[r2SCAN+U and HSE06] MnO6WZn [#102]: static dielectric constant ε0 = 27.0
[DFT-PBEsol] Ag2Al2O3S [#7] (remark: doubtful): static dielectric constant ε0 = 11.5
[r2SCAN and r2SCAN+rVV10] BeTe4Zn3 [#121]: static dielectric constant ε0 = 9.9
[DFT-r2SCAN] CuLaMgSe3 [#11]: static dielectric constant ε0 = 17.5